First-principles data

Meep, on r²SCAN gives CsAu4Bi4 (P42/nmc, no. 137) (gap: HSE06) a mask-induced best-focus difference between two pitches of 13.2 nm and a dense-line contrast of the mask of 94.0 %.